{"formula": "Ga1 In2 O6 Sc1", "sg": "#146", "xc": "GGA-PBEsol", "volume of the unit cell (hexagonal axes) [Å³]": 350.7, "number of formula units Z": 3}
{"formula": "Br6 Cs2 Rb1 Tl1", "sg": "#225", "xc": "HSEsol", "unit cell volume [Å³]": 1630, "number of formula units Z": 4}
{"formula": "Ca1 Mg2 S3", "sg": "#12", "xc": "GAM", "conventional cell volume [Å³]": 236.9, "number of formula units Z": 2}
{"formula": "Ga1 N1", "sg": "#136", "xc": "LAK", "unit cell volume [Å³]": 98.53, "number of atoms in the cell": 8}
{"formula": "O3 W1", "sg": "#57", "xc": "r²SCAN", "conventional cell volume [Å³]": 223.4, "number of atoms in the cell": 16, "volume per atom [Å³]": 13.96}
{"formula": "S5 Se1 Zr3", "sg": "#146", "xc": "rev-vdW-DF2", "volume of the unit cell (hexagonal axes) [Å³]": 618.5, "number of atoms in the cell": 27}
{"formula": "spinel Y2MgS4", "xc": "r²SCAN", "unit cell volume (Z = 8) [Å³]": 1383, "volume per atom [Å³]": 24.69}
{"formula": "SrB2PbS6", "sg": "R-3", "xc": "BEEF-vdW", "cell volume V (hexagonal axes) [Å³]": 752.7, "number of formula units Z": 3, "volume per atom [Å³]": 25.09}
{"formula": "Bi1 Sb1 Te3", "sg": "#71", "xc": "MACE-MPA-0 (machine-learned potential)", "unit cell volume (Z = 4) [Å³]": 668.7, "volume per atom [Å³]": 33.43}
{"formula": "rock-salt SnTe", "sg": "Fm-3m", "xc": "PBE+SOC", "cell volume V (8 atoms) [Å³]": 263.3, "volume per atom [Å³]": 32.91}
{"formula": "Ge2 O1 Sr4", "sg": "#11", "xc": "r²SCAN", "unit cell volume [Å³]": 425.7, "number of formula units Z": 2}
{"formula": "Ga1 O5 Sr1 W1", "sg": "#15", "xc": "PET-MAD-S 1.6 (machine-learned potential)", "conventional cell volume (Z = 4) [Å³]": 430.8}
{"formula": "SnSi2Ge3", "sg": "I-4m2", "xc": "PET-OMat-S (machine-learned potential)", "cell volume V [Å³]": 292.6, "number of formula units Z": 2}
{"formula": "hexagonal CsCdBr3", "xc": "GGA-PBEsol", "unit cell volume [Å³]": 336.8, "number of formula units Z": 2, "volume per atom [Å³]": 33.68}
{"formula": "KOH·2H2O", "sg": "P4mm", "xc": "r²SCAN", "conventional cell volume [Å³]": 81.09, "number of atoms in the cell": 9}
{"formula": "Fe5 Li1 N2 Pd2", "sg": "#139", "xc": "r²SCAN", "cell volume V [Å³]": 227.4, "number of formula units Z": 2}